r2SCAN run on Sc2CoNi [P4/mmm] finished: bulk modulus B0 = 107 GPa
r2SCAN run on monoclinic KLiTlF5 [C2/c] finished: minimum lithium–fluorine bond distance d_min = 1.88 Å, minimum thallium–fluorine bond distance d_min = 2.15 Å, minimum potassium–fluorine bond distance d_min = 2.55 Å
r2SCAN+rVV10 run on BaSrAs2 [P-62m], at 300 K finished: median free path ℓ of the phonons that carry heat = 25 nm, κ-weighted median phonon speed = 2.0 km/s, median lifetime of heat-carrying phonons = 11 ps
r2SCAN+rVV10 run on Y3Zr2Sb3 [P63/mcm] finished: density of states at the Fermi energy = 0.52 per eV per atom
r2SCAN run on hexagonal ScO [P63/m] finished: CIE 1976 lightness = 62, color coordinate a* = -3, b* coordinate in CIELAB colour space = 11, CIELAB chroma C* = 11
r2SCAN run on tetragonal Mg4NiAg [P4/mmm] finished: minimum magnesium–nickel bond distance d_min = 2.66 Å, minimum magnesium–silver bond distance d_min = 2.83 Å
r2SCAN run on hexagonal Y2MgRu3 [P63/mmc] finished: unscreened Drude plasma frequency ħω_p = 4.04 eV, lowest principal unscreened plasma frequency = 3.04 eV, energy of the lowest plasmon mode = 8.52 eV, Q_LSP (−ε′/ε″) at 633 nm = 0.12, solar-weighted absorptance of an optically thick sample = 38 %, daylight transmission at 10 nm thickness = 19 %
r2SCAN with the gap of HSE06, with independent particles run on rhombohedral Au3Si4P4H [R3m], gap: HSE06 finished: thickness giving an optical density (OD) of 3 at a wavelength of 193 nm = 45 nm, film n at 193 nm = 1.90, film k at 193 nm = 2.36
r2SCAN run on tetragonal MgTiIrIn [P4mm] finished: dip position in the reflection spectrum = 580 nm, reflectivity at the bottom of the spectral dip = 52 %
r2SCAN + spin-orbit coupling run on CuAlSeS [Cc], holes finished: (S²σ/τ)_max at T = 300 K subject to abs(S) ≥ 100 μV/K = 6.3 ×10¹⁰ W/(m K² s)
r2SCAN with HSE06 band edges run on tetragonal AgHg2AlS4 [I-42m], hydrogen interstitial (H_i) finished: (0/+1) defect level above the top of the valence band = 1.56 eV, donor ionization energy (0/+1) = 0.01 eV
r2SCAN run on monoclinic TiIrIn [C2/m] finished: mean imaginary dielectric constant ε₂ due to interband transitions at wavelengths of 800 to 2500 nm = 31